Computed values

Within HSE06, W on Zr's site in amorphous Zr2Al2O7 (mean over sites) (remark: this method missed its lab check; a learned potential made the glass) is found to have a vertical (Franck–Condon) 0 → +1 transition level above the VBM of 2.48 eV, an unrelaxed charge transition level, energy below E_CBM, 0 → +1 in the 0 geometry of 2.79 eV, a vertical (Franck–Condon) -1 → 0 transition level above the VBM of 3.15 eV and an unrelaxed charge transition level, energy below E_CBM, -1 → 0 in the -1 geometry of 2.12 eV. Within HSE06+SOC, Bi2Ge3Te6 [R3m, rhombohedral] is found to have a ratio of a-axis electrical conductivity to relaxation time at 300 K without doping of 11 ×10¹⁸ per Ω m s, a ratio of a-axis electrical conductivity to relaxation time at 600 K without doping of 19 ×10¹⁸ per Ω m s and a ratio of a-axis electrical conductivity to relaxation time at 900 K without doping of 27 ×10¹⁸ per Ω m s. Within r²SCAN, PaDy3Na3S8 [R-3m, rhombohedral] is found to have a separation of the two highest valence bands in the VBM spin channel of 2.34 eV and a ΔE to VB top of opposite spin of 2.33 eV. In3BiTe6 [P2_1/m, monoclinic] was studied in r²SCAN+D3(BJ), where its average layer spacing d_avg equals 12.42 Å. CsBrF6 [R-3] was studied in r²SCAN, where its vibrational Helmholtz energy A_vib at 50 K equals 39 meV/atom, its vibrational Helmholtz energy A_vib at 100 K equals 34 meV/atom, its vibrational Helmholtz energy A_vib at 200 K equals 12 meV/atom, its vibrational Helmholtz energy A_vib at 298 K equals -19 meV/atom, its vibrational Helmholtz energy A_vib at 600 K equals -156 meV/atom and its vibrational Helmholtz energy A_vib at 1000 K equals -395 meV/atom. Sn2NbTi5 [P-4m2, tetragonal] was studied in r²SCAN, where its net magnetization equals 0.57 μB per atom. Within PBEsol, the (100) surface of Cu3NiCo3 [I4mm, tetragonal] (5.0 Å thick) is found to have a DOS within ~0.2 eV of EF of 1.025 states/eV per atom, a spin polarisation near the Fermi level of -65.83 % and a maximum atom-resolved spin moment of 1.828 μ_B. A nitrogen interstitial in Mg2CaN2 [P-3m1, trigonal] was studied in r²SCAN with HSE06 band edges, where its trap level Et − Ev (1−/3−) equals 3.16 eV. Within r²SCAN, GaCa2Ba [P4/mmm, tetragonal] is found to have a bulk resistivity times mean free path along the axis where the product is largest of 251 ×10⁻¹⁶ Ω m². Sn4CaSe5 [Immm, orthorhombic] was studied in r²SCAN+SOC (remark: The undoped crystal's own electrons and holes change the coefficient by 10 μV/K or more up to 10¹⁸ per cm³ at 300 K, up to 10¹⁹ at 600 K and up to 10¹⁹ at 900 K, and the second set's often at heavier doping and lower temperature too. Those values hang on the gap, and on giving electrons and holes the same relaxation time. r2SCAN usually makes a gap too narrow. HSE06 gives these bands a gap of 0.23 eV), where its undoped conductivity σ along lattice vector c divided by scattering time τ at 300 K equals 0.060 ×10¹⁸ per Ω m s, its undoped conductivity σ along lattice vector c divided by scattering time τ at 600 K equals 0.48 ×10¹⁸ per Ω m s and its undoped conductivity σ along lattice vector c divided by scattering time τ at 900 K equals 1.2 ×10¹⁸ per Ω m s. D024 Pd3Hf was studied in r²SCAN+D3, where its lattice parameter a equals 5.591 Å and its c equals 9.179 Å. When Pd3Hf (P63/mmc) is measured, a = 5.595, c = 9.192 Å (DO24). A phosphorus substitutional on oxygen (site 2 of 3) in Sc2Ba2O5 [Pbam, orthorhombic] (substitution level 1/20) was studied in HSE06, where its energy of substitution equals 6.39 eV.